DFT results

compound & space group & method & remark & result \\
\hline
Pb2HfO6 & Pbcn & HSE06+D3 & - & cell volume V (36 atoms) 460.4 Å³ \\
Ni2AgZn & P4/mmm & r²SCAN+rVV10 & - & cell volume V 49.85 Å³; number of formula units Z 1 \\
Ga3Al2P5 & Imm2 & r²SCAN & - & cell volume V 407.7 Å³; number of atoms in the cell 20 \\
CsKMgSnS4 & I222 & r²SCAN & - & cell volume V 447.2 Å³; number of formula units Z 2 \\
tetragonal beta-Bi2O3 & - & r²SCAN+rVV10 & - & cell volume V 334.4 Å³; number of atoms in the cell 20; volume per atom 16.72 Å³ \\
Sc2OsIr & Fm-3m & r²SCAN & - & cell volume V 263.2 Å³; number of atoms in the cell 16 \\
Ni4AuGa3 & P4/mmm & r²SCAN & - & cell volume V 99.56 Å³; number of formula units Z 1 \\
CdAg & P4/mmm & PET-OMat-S (machine-learned potential) & - & cell volume V (Z = 1) 38.93 Å³ \\
NaCuSe & P4/nmm & r²SCAN & - & cell volume V 112.1 Å³; number of atoms in the cell 6 \\
TiSeHI & R3m & LDA & - & cell volume V (hexagonal axes) 207.2 Å³; number of atoms in the cell 12 \\
In4Ga2Sb3As3 & P-4m2 & r²SCANh & - & cell volume V (12 atoms) 351.6 Å³ \\
Hf2V5Ni3 & Cmcm & r²SCAN & - & cell volume V 564.4 Å³; number of formula units Z 4 \\
YAlO3 & Imma & r²SCAN & - & cell volume V (Z = 4) 202.3 Å³; volume per atom 10.12 Å³ \\
Nb3Si2 & P4/mbm & HSE06 & - & cell volume V 156.9 Å³; number of atoms in the cell 10; volume per atom 15.69 Å³ \\
Hf2SnS3Se3 & P3m1 & r²SCAN+rVV10 & - & cell volume V (9 atoms) 215.7 Å³ \\
Rb3NpCl7 & Cm & r²SCAN+rVV10 & - & cell volume V (22 atoms) 727.1 Å³; volume per atom 33.05 Å³ \\
Ba3ZnO & Pm-3m & HSE06 & - & cell volume V (Z = 1) 165.0 Å³ \\
V3Fe & Pm-3n & HSE06 & - & cell volume V (Z = 2) 96.13 Å³; volume per atom 12.02 Å³ \\
SnGe2O6 & C2 & rigid-ion Morse (force field) & - & cell volume V (Z = 2) 327.8 Å³ \\
W2MnRu & Fm-3m & r²SCAN & - & cell volume V (16 atoms) 231.1 Å³; volume per atom 14.45 Å³ \\
ZrNb2WC4 & R3m & r²SCAN & - & cell volume V (hexagonal axes) 273.3 Å³; number of atoms in the cell 24; volume per atom 11.39 Å³ \\
Ga2BiSbS4 & P2 & HSEsol & - & cell volume V (Z = 1) 172.0 Å³; volume per atom 21.50 Å³ \\
MgFeO2 & Pmmm & PET-OMat-S (machine-learned potential) & doubtful: this method may have relaxed the cell to another structure than the given one & cell volume V 40.58 Å³; number of atoms in the cell 4 \\
Ga2AlN2As & P3m1 & PBEsol & - & cell volume V 171.1 Å³; number of formula units Z 2 \\
SrTiO2(TeO3) & P-1 & r²SCAN & - & cell volume V (Z = 2) 231.7 Å³ \\
BaSbO3 & C2/m & PBEsol & - & cell volume V 301.2 Å³; number of atoms in the cell 20; volume per atom 15.06 Å³ \\
AgGa2Br8 & C2/m & r²SCAN+rVV10 & - & cell volume V (Z = 2) 709.5 Å³ \\
PbB2Se3S & C2 & LDA & - & cell volume V (14 atoms) 282.8 Å³ \\
NaCaNiF6 & P-31c & PBE+U & - & cell volume V (18 atoms) 246.2 Å³; volume per atom 13.68 Å³ \\
HfOsP & P-62m & PBEsol & - & cell volume V (Z = 3) 133.5 Å³ \\
Zr2GeSiO8 & Pmmm & PET-OMAD-S (machine-learned potential) & - & cell volume V 130.2 Å³; number of formula units Z 1 \\
IrSnTe4 & P-1 & r²SCAN & - & cell volume V 171.7 Å³; number of atoms in the cell 6 \\